| Compound | Space group | Functional | Remark | Result |
|---|---|---|---|---|
| BiMnSn2Te5 | P21 | r2SCAN+rVV10 shifted to the HSE06 gap | - | calculated onset energy in excess of the band gap Eg 0.35 eV; direct optical absorption onset E_onset at 10 μm⁻¹ 0.77 eV; direct contribution to the absorption coefficient at 589 nm 67 per μm; ideal solar cell efficiency for a 0.5 μm thick absorber with direct absorption only 0.2 % |
| AuCrSnS3 | Cmcm | r2SCAN shifted to the HSE06 gap | - | calculated onset energy in excess of the band gap Eg 0.58 eV; direct optical absorption onset E_onset at 10 μm⁻¹ 1.54 eV; direct contribution to the absorption coefficient at 589 nm 21 per μm; ideal solar cell efficiency for a 0.5 μm thick absorber with direct absorption only 16.4 % |
| Ba2NiTcO6 | R-3m | r2SCAN+U shifted to the HSE06 gap | - | calculated onset energy in excess of the band gap Eg 0.08 eV; direct optical absorption onset E_onset at 10 μm⁻¹ 1.38 eV; direct contribution to the absorption coefficient at 589 nm 0.00 per μm; ideal solar cell efficiency for a 0.5 μm thick absorber with direct absorption only 18.5 % |
| Ca2RhH5 | I4mm | r2SCAN shifted to the HSE06 gap | - | calculated onset energy in excess of the band gap Eg 0.00 eV; direct optical absorption onset E_onset at 10 μm⁻¹ 1.77 eV; direct contribution to the absorption coefficient at 589 nm 17 per μm; ideal solar cell efficiency for a 0.5 μm thick absorber with direct absorption only 32.6 % |
| K6Cd2O5 | Cm | r2SCAN shifted to the HSE06 gap | - | calculated onset energy in excess of the band gap Eg 0.13 eV; direct optical absorption onset E_onset at 10 μm⁻¹ 3.46 eV; direct contribution to the absorption coefficient at 589 nm 0.00 per μm; ideal solar cell efficiency for a 0.5 μm thick absorber with direct absorption only 10.9 % |
| Rb2NaUCl8 | P2/m | r2SCAN+U shifted to the HSE06 gap | - | calculated onset energy in excess of the band gap Eg 0.08 eV; direct optical absorption onset E_onset at 10 μm⁻¹ 4.03 eV; direct contribution to the absorption coefficient at 589 nm 0.00 per μm; ideal solar cell efficiency for a 0.5 μm thick absorber with direct absorption only 10.5 % |
| PdCrSnO6 | P42nm | r2SCAN shifted to the HSE06 gap | - | calculated onset energy in excess of the band gap Eg 0.07 eV; direct optical absorption onset E_onset at 10 μm⁻¹ 2.33 eV; direct contribution to the absorption coefficient at 589 nm 0.00 per μm; ideal solar cell efficiency for a 0.5 μm thick absorber with direct absorption only 14.5 % |
| FrRhH4 | C2/c | r2SCAN shifted to the HSE06 gap | - | calculated onset energy in excess of the band gap Eg 0.00 eV; direct optical absorption onset E_onset at 10 μm⁻¹ 2.40 eV; direct contribution to the absorption coefficient at 589 nm 0.00 per μm; ideal solar cell efficiency for a 0.5 μm thick absorber with direct absorption only 18.0 % |
| ZnIn2TeS3 | P2/m | r2SCAN+rVV10 shifted to the HSE06 gap | - | calculated onset energy in excess of the band gap Eg 0.27 eV; direct optical absorption onset E_onset at 10 μm⁻¹ 2.99 eV; direct contribution to the absorption coefficient at 589 nm 1.5 per μm; ideal solar cell efficiency for a 0.5 μm thick absorber with direct absorption only 21.7 % |
| LiCu2TaSe4 | P-42m | r2SCAN+rVV10 shifted to the HSE06 gap | - | calculated onset energy in excess of the band gap Eg 0.67 eV; direct optical absorption onset E_onset at 10 μm⁻¹ 3.34 eV; direct contribution to the absorption coefficient at 589 nm 0.00 per μm; ideal solar cell efficiency for a 0.5 μm thick absorber with direct absorption only 3.3 % |
| Ca2AuP | R3m | r2SCAN+rVV10 shifted to the HSE06 gap | - | calculated onset energy in excess of the band gap Eg 0.42 eV; direct optical absorption onset E_onset at 10 μm⁻¹ 1.28 eV; direct contribution to the absorption coefficient at 589 nm 13 per μm; ideal solar cell efficiency for a 0.5 μm thick absorber with direct absorption only 16.6 % |
| Li3Mg5PbBi3 | R3m | r2SCAN+rVV10 shifted to the HSE06 gap | - | calculated onset energy in excess of the band gap Eg 0.37 eV; direct optical absorption onset E_onset at 10 μm⁻¹ 1.89 eV; direct contribution to the absorption coefficient at 589 nm 28 per μm; ideal solar cell efficiency for a 0.5 μm thick absorber with direct absorption only 17.2 % |
| Mo3Se4S2 | P3m1 | r2SCAN+rVV10 shifted to the HSE06 gap | - | calculated onset energy in excess of the band gap Eg 0.89 eV; direct optical absorption onset E_onset at 10 μm⁻¹ 2.01 eV; direct contribution to the absorption coefficient at 589 nm 13 per μm; ideal solar cell efficiency for a 0.5 μm thick absorber with direct absorption only 11.1 % |
| LiPbP | R-3m | r2SCAN shifted to the HSE06 gap with spin–orbit coupling | - | calculated onset energy in excess of the band gap Eg 0.38 eV; direct optical absorption onset E_onset at 10 μm⁻¹ 1.58 eV; direct contribution to the absorption coefficient at 589 nm 22 per μm; ideal solar cell efficiency for a 0.5 μm thick absorber with direct absorption only 4.8 % |
| GdAg2InO4 | P-3m1 | r2SCAN shifted to the HSE06 gap | - | calculated onset energy in excess of the band gap Eg 1.25 eV; direct optical absorption onset E_onset at 10 μm⁻¹ 4.56 eV; direct contribution to the absorption coefficient at 589 nm 0.0084 per μm; ideal solar cell efficiency for a 0.5 μm thick absorber with direct absorption only 2.5 % |
| Rb3Pb2Br5Cl2 | I4/mmm | r2SCAN+rVV10 shifted to the HSE06 gap | - | calculated onset energy in excess of the band gap Eg 0.00 eV; direct optical absorption onset E_onset at 10 μm⁻¹ 3.22 eV; direct contribution to the absorption coefficient at 589 nm 0.00 per μm; ideal solar cell efficiency for a 0.5 μm thick absorber with direct absorption only 9.9 % |
| TlCuMnSe2 | I-4m2 | r2SCAN shifted to the HSE06 gap | - | calculated onset energy in excess of the band gap Eg 0.17 eV; direct optical absorption onset E_onset at 10 μm⁻¹ 2.40 eV; direct contribution to the absorption coefficient at 589 nm 1.6 per μm; ideal solar cell efficiency for a 0.5 μm thick absorber with direct absorption only 19.8 % |
| indium(I) chloride | Cmcm | r2SCAN+rVV10 shifted to the HSE06 gap | - | calculated onset energy in excess of the band gap Eg 0.40 eV; direct optical absorption onset E_onset at 10 μm⁻¹ 2.69 eV; direct contribution to the absorption coefficient at 589 nm 1.1 per μm; ideal solar cell efficiency for a 0.5 μm thick absorber with direct absorption only 20.5 % |
| MoOF3 | Cm | r2SCAN+U+rVV10 shifted to the HSE06 gap | - | calculated onset energy in excess of the band gap Eg 0.35 eV; ideal solar cell efficiency for a 0.5 μm thick absorber with direct absorption only 20.1 % |
| TbPSe4 | P-1 | r2SCAN+rVV10 shifted to the HSE06 gap | 4f levels left out | calculated onset energy in excess of the band gap Eg 0.45 eV; direct optical absorption onset E_onset at 10 μm⁻¹ 3.11 eV; direct contribution to the absorption coefficient at 589 nm 0.59 per μm; ideal solar cell efficiency for a 0.5 μm thick absorber with direct absorption only 14.9 % |
| IrBiSb | P21/c | r2SCAN shifted to the HSE06 gap with spin–orbit coupling | - | calculated onset energy in excess of the band gap Eg 0.43 eV; direct optical absorption onset E_onset at 10 μm⁻¹ 0.99 eV; direct contribution to the absorption coefficient at 589 nm 45 per μm; ideal solar cell efficiency for a 0.5 μm thick absorber with direct absorption only 2.6 % |
| potassium hexaiodotechnetate(IV) | P21/c | r2SCAN+rVV10 shifted to the HSE06 gap | - | calculated onset energy in excess of the band gap Eg 0.04 eV; direct optical absorption onset E_onset at 10 μm⁻¹ 2.29 eV; direct contribution to the absorption coefficient at 589 nm 2.2 per μm; ideal solar cell efficiency for a 0.5 μm thick absorber with direct absorption only 20.9 % |
| Ag3(PO4)2 | P1 | r2SCAN shifted to the HSE06 gap | - | calculated onset energy in excess of the band gap Eg 0.17 eV; direct optical absorption onset E_onset at 10 μm⁻¹ 1.60 eV; direct contribution to the absorption coefficient at 589 nm 61 per μm; ideal solar cell efficiency for a 0.5 μm thick absorber with direct absorption only 26.7 % |
| lead(II) oxide | Imm2 | r2SCAN+rVV10 shifted to the HSE06 gap | - | calculated onset energy in excess of the band gap Eg 0.45 eV; direct optical absorption onset E_onset at 10 μm⁻¹ 2.63 eV; direct contribution to the absorption coefficient at 589 nm 0.00 per μm; ideal solar cell efficiency for a 0.5 μm thick absorber with direct absorption only 12.7 % |